{"compound": "Rh5MgSc4", "space_group": "P4/mmm", "method": "r2SCAN", "Re(ε) at 633 nm": -6.7, "ε2 at 633 nm": 11}
{"compound": "In0.3125Al0.6875As0.875P0.125/Zn0.1875Mg0.8125Se on MgS0.5Se0.5(110)", "method": "HSE06+SOC", "VBO (In0.3125Al0.6875As0.875P0.125 relative to Zn0.1875Mg0.8125Se) [eV]": 1.379, "calculated Eg(In0.3125Al0.6875As0.875P0.125) [eV]": 1.951, "calculated Eg(Zn0.1875Mg0.8125Se) [eV]": 3.233}
{"compound": "Al5CoWTi3", "space_group": "P4mm", "method": "PET-OMat-S (machine-learned potential)", "modulus of rigidity (Hill average) [GPa]": 65.47, "Hill Young's modulus EH [GPa]": 168.8, "c11 [GPa]": 225.1, "c12 [GPa]": 63.61, "c13 [GPa]": 112.1, "c33 [GPa]": 172.6}
{"compound": "SnInNi", "space_group": "F-43m", "method": "PET-OMat-S (machine-learned potential)", "modulus of rigidity (Hill average) [GPa]": 34.60, "Hill Young's modulus EH [GPa]": 90.44, "c11 [GPa]": 131.1, "c12 [GPa]": 51.62, "c44 [GPa]": 31.54, "Poisson's ratio (Hill)": 0.307}
{"compound": "AmFeBaNaO6", "space_group": "F-43m", "method": "r²SCAN+U", "unsigned quadrupole coupling constant (QCC) of O [MHz]": 4.70, "max. NQR freq. (O) [MHz]": 1.34}
{"compound": "NdSF", "space_group": "P4/nmm", "system": "substitutional magnesium impurity at the neodymium site (Mg_{Nd}), growth conditions giving the lowest defect formation energy", "method": "r²SCAN with HSE06 band edges", "remark": "further charges may be stable", "E_form at the VBM (q = 0) [eV]": 2.32, "E_form at the VBM (q = -1) [eV]": 2.74}
{"compound": "GaAs(110)/InGaSb2(100) [zincblende (110)]", "method": "r²SCAN+rVV10", "work of separation [J/m^2]": 0.565, "minimum atom–atom distance between film and substrate [Å]": 2.57, "interface dipole [eV]": 0.441}
{"compound": "benitoite-type BaSi4O9", "system": "vacant barium site (Va_{Ba}), growth conditions giving the lowest defect formation energy", "method": "r²SCAN with HSE06 band edges", "remark": "further charges may be stable", "defect formation energy with EF halfway between the VBM and CBM [eV]": 1.41}
{"compound": "Ca2SrF6", "space_group": "I4/mmm", "method": "r²SCAN+U, scaled to measurement", "r²SCAN+U emission energy Eem of Mn²⁺ [eV]": 2.37}
{"compound": "PuBe13", "space_group": "Fm-3c", "method": "r2SCAN", "max. atomic-sphere spin moment ms [μ_B]": 4.76}
{"compound": "Ga2Fe5Si", "space_group": "C2/m", "method": "r2SCAN", "incompressibility [GPa]": 150}
{"compound": "Np3YK4S8", "space_group": "R-3m", "method": "r²SCAN+rVV10", "avg. Bader charge (K) [e]": 0.80, "avg. Bader charge (Y) [e]": 2.02, "avg. Bader charge (Np) [e]": 1.88, "avg. Bader charge (S) [e]": -1.36}